DFT results

| formula | symmetry | method | result |
|---|---|---|---|
| Ti6CuSn2 | No. 189 | r2SCAN+SOC | conventional cell volume 159.4 Å³; number of formula units Z 1; volume per atom 17.71 Å³ |
| Ti4InN | No. 63 | DFT (r2SCAN) | conventional cell volume (Z = 4) 366.5 Å³ |